Computed values

Compound, Symmetry, System, Functional, Remark, Result
Rb4HoTm3Se8, R-3m, -, r2SCAN+rVV10, -, energy above the hull (EAH) 0.0 meV atom⁻¹; density ρ 5.83 g/cm3
AlCo2Nb2, P4/mbm, -, DFT-r2SCAN, "metallic, and in good metals electrons carry most of the heat", K/G 2.09; speed of longitudinal sound waves 6.20 km/s; transverse acoustic velocity 3.35 km/s; Debye sound velocity vD 3.74 km/s; Debye temperature TD 456 K; κ_min 1.2 W/m-K
beta-Br3Ti, -, -, r2SCAN+rVV10, -, magnetic moment per atom 0.00 μB/atom
As2Be, C2/c, "N replacing As (N(As)), Wyckoff site 8f, x = 0.17, y = 0.06, z = 0.93, optimal growth conditions for forming this defect", r2SCAN with HSE06 band edges, -, E_form (EF at midgap) 2.96 eV
Co2SnTi(110) surface, P4/mmm, film thickness 6.5 Å, DFT (LDA), doubtful: it includes the strain energy of another functional's geometry, surface energy σ 1.42 J m-2
SnSiO4, Cmmm, -, DFT (LDA), -, bulk elastic modulus 262 GPa
Mn4FeCo3, Immm, -, DFT-r2SCAN, -, bare plasma frequency ωpl 2.30 eV; √⟨v_F²⟩ 3.17 ×10⁵ m/s; product of resistivity and mean free path 33.9 ×10⁻¹⁶ Ω m²; minimum plasma energy ħω_p 0.76 eV; maximum plasma energy ħω_p 3.09 eV; ρλ along the most favorable axis 21.0 ×10⁻¹⁶ Ω m²
Pt2SnSiSe2, R3, "temperature: 900, bands: hse06, doping: 19", "Boltzmann transport in two models of scattering (r2SCAN's bands fitted to HSE06's, with spin-orbit coupling)", -, two-signed Seebeck coefficient at 900 K -329 uV/K
MnSO4·H2O, C2/c, -, r2SCAN+U, -, VB1–VB2 splitting in the spin channel of the VBM 0.24 eV
amorphous Zr54Al23Sc23 oxide, -, -, r2SCAN+rVV10, a learned potential made the glass, average Z*(Al) 3.02 e; average Z*(O) -2.41 e; average Z*(Sc) 3.81 e; average Z*(Zr) 5.01 e
film of NiS(02-21) (R3m) on SiC2N4(110) (Pn-3m), -, -, r2SCAN+rVV10, this method failed a lab check: work of separation, work of separation (WoS) 0.38 J m-2
Bi2ClHoO4, P4/mmm, at T = 300 K, DFT-r2SCAN, -, phonon thermal conductivity (κph) 6.6 W/m-K; lattice thermal conductivity κ_pure of isotopically pure material 6.7 W/m-K; κ_lat (grain size 100 nm) 4.9 W/m-K; phonon thermal diffusivity 3.1 mm²/s; volumetric specific heat at constant volume 2.13 MJ/(m³ K); anharmonic phonon linewidth as a percentage of phonon frequency (weighted by heat capacity) 2.7